Computed values

NaEuPd4 in F-43m / DFT (r2SCAN) / electric field gradient Vzz at Na 0.00 ×10²¹ V/m² / electric field gradient Vzz at Eu 0.00 ×10²¹ V/m² / electric field gradient Vzz at Pd -9.15 ×10²¹ V/m² / asymmetry parameter η of the Pd EFG tensor 0.00 / abs(CQ) for Pd 146 MHz / frequency of the uppermost Pd NQR line 43.8 MHz
orthorhombic tantalum ruthenium silicide TaRuSi in Pnma / DFT (PBEsol) / density of states within about 0.4 eV of the Fermi energy 0.603 states/eV per atom / Hill-averaged shear modulus GH 114.0 GPa / VRH Young's modulus 298.5 GPa / Voigt-Reuss-Hill Poisson ratio ν_VRH 0.309 / longitudinal sound speed in the polycrystalline material 5.888 km/s / transverse elastic wave velocity in the polycrystal 3.098 km/s